LDA predicts that NbPtSi (niobium platinum silicide) (space group P6_3mc) has a theoretical VBM–CBM gap of 0.00 eV. r²SCAN gives Fe6Si6H (space group P2_1) a theoretical VBM–CBM gap of 0.00 eV.